DFT results

formula	space group	method	result
BaIn<sub>6</sub>	P4/nbm	DFT (r2SCAN)	volume 29.9 Å³ per atom
La<sub>2</sub>MgO<sub>2</sub>Se<sub>2</sub>	P-4m2	DFT (r2SCAN)	volume 21.9 Å³ per atom
LaRh<sub>6</sub>Ge<sub>4</sub>	P-6m2	DFT (r2SCAN)	colour CIELAB (L*) 77; colour CIELAB (a*) 2; colour CIELAB (b*) 1; colour CIELAB (C*) 3
PtC<sub>10</sub>N<sub>2</sub>H<sub>10</sub>Cl<sub>2</sub>	P-1	r2SCAN+rVV10	quadrupole coupling size (Cl) 41.0 MHz; highest NQR line (Cl) 20.5 MHz